Simulation summary

## (010) monoclinic Rh2CuAl8 surface (C2/m), 6.8 Å film
hybrid DFT (HSE06) results
remark: doubtful: it includes the strain energy of another functional's geometry
surface energy: 1.24 J/m2

## hexagonal NaBe4SbO7 (P63mc), at 600 K
DFT (r2SCAN) results
frequency below which heat is carried (50%): 95 cm-1
frequency below which heat is carried (90%): 499 cm-1

## tetragonal LaOsGe3 (I4mm)
DFT (r2SCAN) results
volume: 20.2 Å³/atom

## Gd7O12 (R-3)
DFT (r2SCAN) results
mean phonon frequency: 262 cm-1
Debye temperature of the mean phonon frequency: 503 K
widest phonon gap: 38 cm-1
zero point energy: 48.8 meV/atom
isochoric specific heat at 298 K: 0.314 J/(g K)

## trigonal RuRh2Pd2 (P-3m1)
DFT (r2SCAN) results
energy of formation: 0.03 eV/atom

## orthorhombic SrPtSn2 (Immm)
DFT (r2SCAN) results
plasma frequency: 3.24 eV
rms Fermi velocity: 5.31 ×10⁵ m/s
resistivity times mean free path: 27.8 ×10⁻¹⁶ Ω m²
lowest plasma frequency: 2.01 eV
highest plasma frequency: 4.38 eV
resistivity times mean free path along best axis: 15.9 ×10⁻¹⁶ Ω m²

## Bi2NiTiO6 (R3)
r2SCAN+U results
field gradient Vzz (Ni): 0.093 ×10²¹ V/m²
field gradient's asymmetry (Ni): 0.00
quadrupole coupling size (Ni): 0.366 MHz
highest NQR line (Ni): 0.183 MHz
field gradient Vzz (Ti): 2.26 ×10²¹ V/m²
field gradient's asymmetry (Ti): 0.00

## monoclinic K2Os3WO12 (Cm)
DFT (r2SCAN) results
energy above hull: 27 meV/atom
cohesive energy: 5.37 eV/atom
density: 6.44 g/cm³
formation energy with spin-orbit coupling: -1.586 eV/atom

## Ta3Mn3Ir3Al2Tl (Imm2), -1.5% biaxial strain in the (001) plane
DFT (PBEsol) results
remark: without LO-TO splitting
top optical phonon: 335 cm-1

## WIr2Co (Ama2)
hybrid DFT (HSE06) results
density of states within about 0.2 eV of the Fermi level: 0.267 states/eV per atom
spin polarisation near the Fermi level: 34.20 %
largest spin moment on one atom: 1.995 μB

## trigonal Mg2CrBi (P-3m1)
r2SCAN+rVV10 results
largest atomic moment: 3.27 μB
magnetisation: 0.00 T
size of the spin polarisation at Fermi level: 0.00 %

## tetragonal V2Ru3Zn (P4/mmm), 99Ru Mössbauer resonance
DFT (r2SCAN) results
mean isomer shift against Ru metal: -0.08 mm/s

## monoclinic Rh4IrPt3 (C2/m)
DFT (r2SCAN) results
elastic constant (C11): 470 GPa
elastic constant (C12): 218 GPa
elastic constant (C13): 182 GPa
elastic constant (C22): 443 GPa
elastic constant (C23): 218 GPa
elastic constant (C33): 472 GPa

## rhombohedral MgPdF6(01-12)/monoclinic TaON(100) interface
r2SCAN+rVV10 results
work of separation: 1.10 J/m²
shortest distance across: 2.09 Å
interface dipole: 0.71 eV

## monoclinic titanium(III) borate (C2/c)
r2SCAN+U results
field gradient Vzz (Ti): 7.38 ×10²¹ V/m²
field gradient's asymmetry (Ti): 0.33
quadrupole coupling size (Ti): 44.1 MHz
highest NQR line (Ti): 9.34 MHz
field gradient Vzz (B): 2.80 ×10²¹ V/m²
field gradient's asymmetry (B): 0.01

## rhombohedral Ba3Sc4O9 (R-3), free carriers (electrons)
HSE06 + SOC results
highest power factor over relaxation time (300 K): 17 ×10¹⁰ W/(m K² s)
highest power factor over relaxation time (600 K): 24 ×10¹⁰ W/(m K² s)
highest power factor over relaxation time (900 K): 26 ×10¹⁰ W/(m K² s)